Computed values

We ran r²SCAN on monoclinic Pr<sub>2</sub>Te<sub>4</sub>O<sub>11</sub> (space group No. 15) and found that its electron density of states mass is 3.9 m_e, its effective density of conduction states at 300 K is 1.9e+20 per cm³, its distance to the next conduction band is 0.02 eV, its hole mass is 2.1 m_e, its hole density of states mass is 2.2 m_e and its effective density of valence states at 300 K is 8.3e+19 per cm³.
When tetragonal Sr<sub>2</sub>Ca<sub>2</sub>P<sub>2</sub>O (space group No. 139) is calculated with r²SCAN, the electron density of states mass is 0.37 m_e, the effective density of conduction states at 300 K is 5.5e+18 per cm³, the distance to the next conduction band is 1.09 eV, the hole mass is 0.63 m_e, the hole density of states mass is 2.6 m_e and the effective density of valence states at 300 K is 1.1e+20 per cm³.